MS2 gives RhWTa2 (Fm-3m, No. 225) a cell volume V (16 atoms) of 256.3 Å³.

vdW-DF2 gives CuCa2LiO4 (P4/mmm, No. 123) a unit cell volume of 99.76 Å³ and a number of atoms in the cell of 8.

LDA predicts that Ga7InP8 (P3m1, No. 156) has a unit cell volume of 323.9 Å³ and a number of formula units Z of 1.

LDA gives K2TlAsF6 (R3) a volume of the conventional unit cell (hexagonal axes) of 518.8 Å³ and a number of formula units Z of 3.

rev-vdW-DF2 predicts that PtSn2S4Se2 (P-3m1, No. 164) has a conventional cell volume of 200.3 Å³, a number of formula units Z of 1 and a volume per atom of 22.25 Å³.

r2SCAN gives Ba2NiScAsO3 (P4/nmm) a volume of the unit cell (16 atoms) of 282.7 Å³.

LDA gives Mg2Lu3In (P-3m1) a unit cell volume (6 atoms) of 140.1 Å³ and a volume per atom of 23.34 Å³.

MACE-MPA-0 (machine-learned potential) gives AlInMn2 (P4/mmm, No. 123) a volume of the unit cell of 61.01 Å³ and a number of formula units Z of 1.

LDA predicts that Hf4RhCu (Cmmm) has a unit cell volume of 211.5 Å³, a number of formula units Z of 2 and a volume per atom of 17.63 Å³.

PET-MAD-S 1.6 (machine-learned potential) predicts that Au2ScMg (P4/mmm, No. 123) has a unit cell volume (4 atoms) of 75.04 Å³.

r2SCAN gives Sn2Ta2O7 (C2/m) a volume of the conventional unit cell (22 atoms) of 306.8 Å³ and a volume per atom of 13.94 Å³.

r2SCAN gives Cu2ScLiP2 (P-3m1, No. 164) a unit-cell volume (6 atoms) of 84.24 Å³.

PBEsol gives PdHfSi (P21/m, No. 11) a unit cell volume (Z = 6) of 284.0 Å³.

PBEsol gives Al5Mg (P-6m2, No. 187) a volume of the conventional unit cell of 102.9 Å³, a number of atoms in the cell of 6 and a volume per atom of 17.15 Å³.

r2SCAN predicts that IrCa6Sr (C2/c, No. 15) has a cell volume of 1299 Å³, a number of atoms in the cell of 32 and a volume per atom of 40.58 Å³.

HSE06 gives CaRbSbCl6 (P312, No. 149) a unit cell volume (Z = 1) of 312.5 Å³.